Calculated properties

S4Sc3 (I4/mmm, no. 139), +1.6% biaxial strain in the (100) plane by r2SCAN => electron-phonon coupling parameter 0.279, electron mean free path λ (300 K) 8.130 nm
AlB4Mo (Immm, no. 71) by r2SCAN => electron-phonon coupling parameter 0.658, electron mean free path λ (300 K) 4.675 nm
L12 Co3Nb (Pm-3m, no. 221) by PBEsol => electron-phonon coupling parameter 0.192, electron mean free path λ (300 K) 9.713 nm
CRuTi (Pmn21, no. 31) by PBEsol => electron-phonon coupling parameter 0.430, electron mean free path λ (300 K) 3.084 nm
NiRu (Pmmn, no. 59) by PBEsol => electron-phonon coupling parameter 0.322, electron mean free path λ (300 K) 6.413 nm